Calculated properties

With r2SCAN meta-GGA, we obtain for Ta2NbAl in P4/mmm an elastic constant C11 of 265 GPa, an elastic constant C12 of 136 GPa, an elastic constant C13 of 148 GPa, an elastic constant C33 of 235 GPa, an elastic constant C44 of 131 GPa and an elastic constant C66 of 46.7 GPa.

Calculations on Al2SnTe in I-42d with r2SCAN meta-GGA yield a formation energy per atom of -0.15 eV atom⁻¹.

Calculations on BaLaNb2O3N3 in P1 with HSE06 hybrid DFT yield an ε_∞ of 6.79, a min. optical phonon freq. (Γ point) of 82 cm⁻¹ and a maximum zone-center phonon frequency with LO-TO splitting of 965 cm⁻¹.

Calculations on NbAu3 in P4/mmm with r2SCAN+rVV10 yield a transport spin polarization (negative if minority spins dominate) of 0.00 %, an rms electron velocity at the Fermi level of 7.26 10⁵ m/s, an ω_p,min over all directions of 4.61 eV, a ρ × λ of 9.3 10⁻¹⁶ Ω m², a ρλ along the best axis of 7.6 10⁻¹⁶ Ω m² and a resistivity × electron MFP, worst axis of 16.6 10⁻¹⁶ Ω m².

Calculations on KAgAuBr6 in P1 with r2SCAN+rVV10 yield a formation energy per atom of -0.58 eV atom⁻¹.

With r2SCAN+rVV10, we obtain for luzonite-type In3GaAs4 in P-43m a number of 5s electrons per indium atom in filled states of 1.0, a centre of gravity of the occupied In 5s states with respect to the top of the valence band of -5.88 eV, a number of 5p electrons per indium atom in filled states of 1.7, a number of 4s electrons per gallium atom in filled states of 1.1, a centre of gravity of the occupied Ga 4s states with respect to the top of the valence band of -6.95 eV and a number of 4p electrons per gallium atom in filled states of 1.8.

Calculations on HfVIr in Imma with r2SCAN meta-GGA yield a plasma frequency ω_p of 4.17 eV, a root mean square (RMS) electron velocity on the Fermi surface of 4.35 ×10⁵ m/s, a ρλ of 12.6 ×10⁻¹⁶ Ω m², a minimum plasma frequency of 3.59 eV, an ω_p,max of 4.68 eV and a resistivity–mean free path product along the best axis of 9.82 ×10⁻¹⁶ Ω m².

Calculations on Ni7AsP2 in I4/mmm with r2SCAN meta-GGA yield a σ_abs/V for a small spherical nanoparticle in water at λ = 400–700 nm of 20 μm²/μm³ and a σ_abs/V for a small spherical nanoparticle in water at λ = 700–1350 nm of 5.5 μm²/μm³.

With r2SCAN meta-GGA, we obtain for La2Ni3 on Si(110) an interface energy of -1.44 J m-2.

Calculations on C8H10BaN4O8 in P-1 with r2SCAN+rVV10 yield a V_zz(Ba) of -9.65 ×10²¹ V/m², an asymmetry parameter of the electric field gradient at Ba of 0.30, an unsigned quadrupole coupling constant (QCC) of Ba of 55.1 MHz and a highest ν_NQR(Ba) of 27.9 MHz.

In experiments on the interface of ZnS with GaP, the valence band offset is 0.83 eV (GaP's edge is the higher). With r2SCAN+rVV10 with HSE06 band edges, we obtain for cubic GaP(111)A/hexagonal ZnS(0001)B [4H polytype], fit 2 a valence band offset ΔE_v (positive if lower in ZnS) of 0.713 eV and a conduction band offset ΔE_c (positive if lower in ZnS) of -0.516 eV.

Calculations on Y2Co2In2C in C2/m with r2SCAN meta-GGA (remark: metallic, and in good metals electrons carry most of the heat) yield a bulk/shear modulus ratio of 2.65, a v_l of 4.33 km/s, a transverse elastic wave velocity v_t of 2.17 km/s, a mean sound velocity v_m of 2.44 km/s, a θ_D of 272 K and an amorphous limit of the lattice thermal conductivity of 0.68 W m-1 K-1.

With MACE-MPA-0 (machine-learned potential), we obtain for MnNbCo4 in Pmma (2 + 2 superlattice) a Hill shear modulus of 71.83 GPa, a polycrystalline Young's modulus (Hill) of 189.8 GPa, a ν (Hill average) of 0.322, a longitudinal wave velocity of the polycrystalline aggregate of 5.652 km/s, a polycrystalline shear wave velocity of 2.899 km/s and a Debye temperature from elastic constants of 417.4 K.

Calculations on FeNiP6 in C2/m with r2SCAN meta-GGA yield a real part of the dielectric function at 633 nm of 24 and an imaginary permittivity ε″ at 633 nm of 16.

Calculations on a (11-20) film of MgCN2 (roughly 8 Å in thickness, outermost Mg sites occupied by Ba) with HISS+SOC yield a computed smallest direct gap of 3.254 eV.

Calculations on Sr2YGaCr2O7 in Ima2 with r2SCAN+U yield a formation energy per atom of -2.76 eV atom⁻¹.